When rhombohedral Ge1 P3 (R-3m) is calculated with r2SCAN+rVV10 (remark: without LO-TO splitting), the maximum zone-center phonon frequency (no LO-TO splitting) is 421 cm-1.